First-principles data

TaNb2N3 in P-62m | r2SCAN | volume: 11 Å³/atom
Lu2Ta15Rh3 in P4/mmm, no spin | r2SCAN | volume: 18 Å³/atom
BaSrMg4N4 in P-3m1 | r2SCAN | volume: 15 Å³/atom
SnReS4 in P3m1, at 1 GPa | vdW-DF2 | density of states within about 0.2 eV of the Fermi level: 0.434 states/eV per atom | spin polarisation near the Fermi level: 70.32 % | largest spin moment on one atom: 0.737 μB